r2SCAN run on molybdenum chromium manganese boride (Mo3Cr2MnB4) (Amm2) finished: states at the Fermi level = 0.44 per eV per atom
r2SCAN run on AgAu4Ga2 (C2/m) finished: states at the Fermi level = 0.25 per eV per atom
r2SCAN run on intermetallic BaSrAl (I4mm) finished: states at the Fermi level = 0.68 per eV per atom
r2SCAN run on Fe2Pd3Pt2 (C2/m) finished: states at the Fermi level = 0.56 per eV per atom
r2SCAN run on Ag3TeS (P-1) finished: states at the Fermi level = 0.25 per eV per atom
r2SCAN run on ZnRh3O6 (Cmmm) finished: states at the Fermi level = 0.48 per eV per atom
r2SCAN run on intermetallic ZrVMn4 (R3m) finished: states at the Fermi level = 0.76 per eV per atom
r2SCAN run on D022-TiGa3 finished: states at the Fermi level = 0.33 per eV per atom